Simulation summary

Calculations on AlSe [P63/mmc, hexagonal] with optB86b-vdW yield a volume of the conventional unit cell of 201.0 Å³ and a number of formula units Z of 4. With r2SCAN meta-GGA, we obtain for MnO8PaPu2 [P-1, triclinic] a volume of the conventional unit cell of 305.5 Å³ and a number of atoms in the cell of 24. With r2SCAN meta-GGA, we obtain for PbS2W [P63/mmc, hexagonal] a volume of the conventional unit cell (Z = 2) of 186.8 Å³. With r2SCAN meta-GGA, we obtain for CsTi2OSe2 [P4/mmm] a volume of the conventional unit cell of 134.6 Å³ and a number of atoms in the cell of 6. With DFT-LDA, we obtain for AuCu3-type LaTl3 a volume of the conventional unit cell (Z = 1) of 108.1 Å³ and a volume per atom of 27.03 Å³. Calculations on Cs2I4InK [P2/m, monoclinic] with PET-OMat-S+D3(BJ) (machine-learned potential) yield a volume of the conventional unit cell of 392.5 Å³, a number of atoms in the cell of 8 and a volume per atom of 49.07 Å³. With optB88-vdW, we obtain for C3Nb2Ta [Immm, orthorhombic] a volume of the conventional unit cell of 134.9 Å³ and a number of formula units Z of 2. With r²SCAN+SOC, we obtain for MgSiSbAs [I212121] a volume of the conventional unit cell of 425.7 Å³ and a number of atoms in the cell of 16. Calculations on FeGeOsTi [F-43m, cubic] with r2SCAN meta-GGA yield a volume of the conventional unit cell of 209.8 Å³ and a number of formula units Z of 4. Calculations on Sn2Se3 [Pnma] with DFT (PBE) yield a volume of the conventional unit cell (20 atoms) of 575.4 Å³. Calculations on MnMoNi2 [P4/mmm, tetragonal] with DFT (PBE) (remark: not the ground state) yield a volume of the conventional unit cell (Z = 1) of 50.63 Å³. Calculations on CMn2 [I4/mcm, tetragonal] with r2SCAN meta-GGA yield a volume of the conventional unit cell of 113.0 Å³ and a number of atoms in the cell of 12. Calculations on ThSi2-type BaGe2 [I41/amd] with r²SCAN+rVV10 yield a volume of the conventional unit cell of 332.2 Å³, a number of formula units Z of 4 and a volume per atom of 27.68 Å³. Calculations on PdPtSi [C2/m, monoclinic] with r2SCAN meta-GGA yield a volume of the conventional unit cell of 184.6 Å³ and a number of atoms in the cell of 12. Calculations on As5GaSb4 [Cm, monoclinic] with PET-MAD-S 1.6 (machine-learned potential) yield a volume of the conventional unit cell (20 atoms) of 676.8 Å³ and a volume per atom of 33.84 Å³. With DFT (PBEsol), we obtain for Be5MgNiO8 [Immm, orthorhombic] a volume of the conventional unit cell (30 atoms) of 213.7 Å³. Calculations on Cl5Cs2Tl [I4mm, tetragonal] with PET-MAD-S 1.6 (machine-learned potential) yield a volume of the conventional unit cell of 586.3 Å³ and a number of atoms in the cell of 16. With r2SCAN meta-GGA, we obtain for Ta3Os3Be2Si [P-62m] a volume of the conventional unit cell (Z = 1) of 124.2 Å³. With DFT (PBEsol), we obtain for Pd3PtY4 [P4/mmm, tetragonal] a volume of the conventional unit cell of 165.2 Å³ and a number of formula units Z of 1. With DFT (PBEsol), we obtain for Li12Ga4SO11 [Amm2] a volume of the conventional unit cell of 601.0 Å³ and a number of formula units Z of 2. With r²SCAN+D3(BJ), we obtain for Mo4Se5Te3 [Pm, monoclinic] a volume of the conventional unit cell of 269.3 Å³ and a number of formula units Z of 1. With r²SCAN+U, we obtain for CuO3Ti [P-1, triclinic] a volume of the conventional unit cell of 105.7 Å³, a number of formula units Z of 2 and a volume per atom of 10.57 Å³. Calculations on I6Rb3Tb [C2, monoclinic] with r²SCAN+rVV10 yield a volume of the conventional unit cell of 1029 Å³ and a number of formula units Z of 2. Calculations on CdHg4S4Se [R3m, rhombohedral] with PET-MAD-S 1.6 (machine-learned potential) yield a volume of the conventional unit cell (hexagonal axes) of 800.4 Å³ and a number of formula units Z of 3.